Simulation summary

Sr2AuIn2 (Amm2) / r2SCAN meta-GGA / cell volume V (10 atoms) 298.0 Å³ / volume per atom 29.80 Å³
CaBiO$_2$Cl (P2$_1$/m) / r2SCAN+rVV10 / cell volume V 193.9 Å³ / number of atoms in the cell 10 / volume per atom 19.39 Å³
PdTe$_5$ (palladium telluride) (P2/m) / r2SCAN meta-GGA / cell volume V 177.5 Å³ / number of atoms in the cell 6
AuLiCuPSe$_4$ (I$\bar{4}$) / r2SCAN+SOC / cell volume V 355.0 Å³ / number of atoms in the cell 16
MgZn$_2$O$_3$ (magnesium zinc oxide) (P3m1) / GGA-PBEsol / cell volume V 71.00 Å³ / number of atoms in the cell 6
Mg4Sn3GeAs8 (P1) / HSE06 hybrid DFT / cell volume V (16 atoms) 431.3 Å³
LiHg$_2$TlTe$_2$Se$_2$ (C2) / GAM / cell volume V 557.4 Å³ / number of formula units Z 2 / volume per atom 34.84 Å³
InTeO3H (P-1) / r2SCAN meta-GGA / cell volume V 175.2 Å³ / number of formula units Z 2
A15 V$_3$Sb / r2SCAN meta-GGA / cell volume V 118.1 Å³ / number of formula units Z 2 / volume per atom 14.76 Å³
SrLaPd$_2$As$_2$ (strontium lanthanum palladium arsenide) (C2/m) / GGA-PBEsol / cell volume V 268.3 Å³ / number of atoms in the cell 12
Ge3SSe2SnTe (No. 38) / PET-MAD-S 1.6 (machine-learned potential) / cell volume V 802.7 Å³ / number of formula units Z 4
Mg$_3$V$_2$O$_8$ (magnesium vanadium oxide) (Cmce) / r2SCAN meta-GGA / cell volume V (52 atoms) 572.0 Å³ / volume per atom 11.00 Å³